First-principles data

Task: estimate the band alignment (HSE06, as a correction to r²SCAN+rVV10) result for the (001) surface plane of monoclinic YSnF₇ (P2₁) (against: Si).
Answer: barrier for electrons from silicon by HSE06 at the most stable face -0.28 eV, barrier for holes from silicon by HSE06 at the most stable face 6.64 eV and limiting barrier from silicon by HSE06 -0.28 eV